Calculated properties

Compound, Space group, Theory, Index of refraction (n), Birefringence Δn, measured
SrB2C2, I4/mcm, "r2SCAN, of the electrons alone, at long wavelengths", 3.420, 1.104, -
Na3AsS3, "R3c, no. 161", "r2SCAN, of the electrons alone, at long wavelengths", 2.054, 0.130, -
TeO2, "P3_221, no. 154", "r2SCAN, of the electrons alone, at long wavelengths", 2.140, 0.278, "TeO2 (P41212): refractive index 2.35; TeO2 (tellurite, Pbca): size of the birefringence 0.35 (single crystal, at 671 nm)"
TlGeCl3, R3c, "r2SCAN, of the electrons alone, at long wavelengths", 1.912, 0.056, -
monoclinic Nd2Ti2O7, "P2_1, no. 4", "PBEsol, of the electrons alone, at long wavelengths", 2.366, 0.115, -
CsAuF2, P4/mmm, "r2SCAN, of the electrons alone, at long wavelengths", 1.664, 0.051, -
ZnBeS2 (zinc beryllium sulfide), "Pmc2_1, no. 26", "r2SCAN, of the electrons alone, at long wavelengths", 2.281, 0.039, -
NaCaBO3, "P-62m, no. 189", "r2SCAN, of the electrons alone, at long wavelengths", 1.615, 0.070, -
pseudowollastonite-type BaGeO3, "C2/c, no. 15", "r2SCAN, of the electrons alone, at long wavelengths", 1.705, 0.061, "BaGeO3 (hexagonal): refractive index 1.726 (at 589 nm, greatest principal value)"
TlCl (thallium chloride), "Pm-3m, no. 221", "r2SCAN, of the electrons alone, at long wavelengths", 2.221, 0.000, "refractive index 2.247 (at 589 nm, 298 K)"
Ba(ClO4)2, "Fddd, no. 70", "r2SCAN, of the electrons alone, at long wavelengths", 1.531, 0.016, -
SmO(OH), "P2_1, no. 4", "r2SCAN, of the electrons alone, at long wavelengths", 1.892, 0.075, -
Cs2SnF6 (cesium tin fluoride), "P-3m1, no. 164", "r2SCAN, of the electrons alone, at long wavelengths", 1.485, 0.020, -
PdPS, Pbcn, "r2SCAN, of the electrons alone, at long wavelengths", 3.378, 1.128, -
ZnMoO4, Fd-3m, "r2SCAN, of the electrons alone, at long wavelengths", 1.961, 0.000, -
NdAgTi2O6 (neodymium silver titanium oxide), "Cmcm, no. 63", "r2SCAN, of the electrons alone, at long wavelengths", 2.574, 0.082, -
Na8(HPO4)(PO4)2, "Pmn2_1, no. 31", "r2SCAN, of the electrons alone, at long wavelengths", 1.463, 0.013, -
Sr2ScTaO6 (strontium scandium tantalum oxide), "C2/m, no. 12", "r2SCAN, of the electrons alone, at long wavelengths", 2.072, 0.014, -
KAgO (potassium silver oxide), "I4/mmm, no. 139", "r2SCAN, of the electrons alone, at long wavelengths", 1.912, 0.229, -
In3Te4Cl, Cm, "r2SCAN, of the electrons alone, at long wavelengths", 2.693, 0.172, -
PbBi2Ta2O9 (lead bismuth tantalum oxide), "Fmm2, no. 42", "r2SCAN, of the electrons alone, at long wavelengths", 2.350, 0.047, -
LuGeF7, "P2_12_12_1, no. 19", "r2SCAN, of the electrons alone, at long wavelengths", 1.494, 0.007, -
Li2SrTiO4 (lithium strontium titanium oxide), "I-42m, no. 121", "r2SCAN, of the electrons alone, at long wavelengths", 1.852, 0.026, -
CsTi2O3F3, "F-43m, no. 216", "HSE06, of the electrons alone, at long wavelengths", 1.744, 0.000, -
Na3Mg2TaO6 (sodium magnesium tantalum oxide), "C2/m, no. 12", "r2SCAN, of the electrons alone, at long wavelengths", 1.788, 0.124, -
RbBiSbF7, "Pmn2_1, no. 31", "r2SCAN, of the electrons alone, at long wavelengths", 1.617, 0.092, -
K2W2O7 (potassium tungsten oxide), "P2_1/c, no. 14", "r2SCAN, of the electrons alone, at long wavelengths", 1.949, 0.262, -
InSbS2, "Pc, no. 7", "r2SCAN, of the electrons alone, at long wavelengths", 3.398, 0.576, -
ordered K0.5Na0.5BO2, "C2, no. 5", "r2SCAN, of the electrons alone, at long wavelengths", 1.531, 0.101, -
YScAl2C2O2, "R-3m, no. 166", "r2SCAN, of the electrons alone, at long wavelengths", 2.877, 0.306, -
Sm3SbO7, Amm2, "r2SCAN, of the electrons alone, at long wavelengths", 2.017, 0.023, -
BaZrN2 (barium zirconium nitride), "P4/nmm, no. 129", "r2SCAN, of the electrons alone, at long wavelengths", 2.603, 0.046, -